Hf3TiBi2As2 in P3m1 / optB88-vdW / cell volume: 178.8 Å³ / number of formula units Z: 1
CuPtScZn in F-43m, #216 / PBEsol / unit cell volume: 240.5 Å³ / number of formula units Z: 4 / volume per atom: 15.03 Å³
CdIn4Sb4S in I-4 / r2SCAN+rVV10 / volume of the unit cell (Z = 2): 653.2 Å³
Br3In in R-3c, #167 / r2SCAN+rVV10 / unit cell volume (hexagonal axes, 24 atoms): 692.6 Å³ / volume per atom: 28.86 Å³
S3SeSn6Te2 in Cm, #8 / r²SCAN / volume of the unit cell (24 atoms): 684.6 Å³
MgN4Ti3 in Pm-3m, #221 / r²SCAN / conventional cell volume: 75.84 Å³ / number of formula units Z: 1
Au4Cu2HfZn4Zr in C2/m, #12 / HSEsol / unit cell volume: 385.2 Å³ / number of formula units Z: 2 / volume per atom: 16.05 Å³
Au2Ga6Pd in I4/mmm, #139 / r²SCAN / unit cell volume: 331.2 Å³ / number of atoms in the cell: 18
In3GaN4 in Cm / r²SCAN / volume of the conventional unit cell: 231.6 Å³ / number of formula units Z: 2
CN3Nb4 in Amm2, #38 / AM05 / cell volume V (Z = 2): 172.9 Å³
BaCd in Pm-3m, #221 / PBE+D3 / unit cell volume (2 atoms): 76.41 Å³ / volume per atom: 38.21 Å³
AgFeSc2 in P4/mmm, #123 / r²SCAN / cell volume (Z = 1): 72.48 Å³
CN2VZr2 in Cm, #8 / PET-OMat-S (machine-learned potential) / unit-cell volume: 138.8 Å³ / number of formula units Z: 2
Ca2ScSbO6 in P4/mmm / r²SCAN / volume of the unit cell: 127.8 Å³ / number of formula units Z: 1
Ta8Zn in I4/mmm, #139 / r2SCAN+rVV10 / unit cell volume: 314.6 Å³ / number of formula units Z: 2
full-Heusler Ru2SiTi / r2SCAN+rVV10 / volume of the conventional unit cell (Z = 4): 210.4 Å³ / volume per atom: 13.15 Å³